| compound | space group | theory | result | measured |
|---|---|---|---|---|
| alpha-CsCl | Pm-3m | PBEsol | orientationally averaged electronic relative permittivity εr,∞ 2.974; coefficient of linear expansion at 300 K averaged over the three principal axes 49.39 ppm/°C; Grüneisen coefficient at a temperature of 300 K 2.289; isobaric heat capacity Cp at T = 300 K 54.16 J/(mol K); S(298.15 K) 101.98 J/(mol K); directionally averaged long-wavelength refractive index 1.724 | electronic permittivity 2.6 (table mostly at 300 K), linear thermal expansion coefficient 49.5 10⁻⁶/K (B2, 303 to 348 K), Grüneisen parameter 2.027 (CsCl type, 293 K), heat capacity 52.46 J/(mol K) (cubic), standard entropy 101 J/(mol K) (298 K), refractive index 1.64 (cubic, single crystal, at 589 nm, 298 K) |
| CsK3I4 | Pm-3m | PBEsol | orientationally averaged electronic relative permittivity εr,∞ 2.913; coefficient of linear expansion at 300 K averaged over the three principal axes 43.20 ppm/°C; isobaric heat capacity Cp at T = 300 K 210.88 J/(mol K); S(298.15 K) 460.16 J/(mol K); directionally averaged long-wavelength refractive index 1.707; birefringence (ne − no) 0.000 | - |